formula, space group, method, remark, DOS near EF (about ±0.2 eV) [states/eV per atom]
intermetallic V3Mo5, "P4/mmm, No. 123", r2SCAN+rVV10, "doubtful: the average over energy may be far from the value at the Fermi level itself, and can even change the other way", 0.545